DFT results

r2SCAN predicts that LaPdCuIn in #160 has a reflectance at a wavelength of 450 nm of 40 %, a reflectance at a wavelength of 550 nm of 43 %, a reflectance at a wavelength of 633 nm of 51 % and a reflectance at a wavelength of 650 nm of 54 %.
HSE06 predicts that ordered Ge0.75Si0.25C in #187 has a calculated direct gap Eg,dir of 2.282 eV.
r2SCAN+rVV10 predicts that a randomly substituted solid solution of Ru0.125V1.875O5 in #59 has a V/N of 12.3 Å³ per atom.
r2SCAN predicts that CaAu11Sn in C2/m has a Ca-site Vzz of -0.25 ×10²¹ V/m², an EFG asymmetry (Ca) of 0.92, a Ca quadrupolar coupling magnitude of 0.248 MHz, a maximum calcium nuclear quadrupole resonance (NQR) frequency of 0.048 MHz, a Sn-site Vzz of -8.22 ×10²¹ V/m² and an EFG asymmetry (Sn) of 0.48.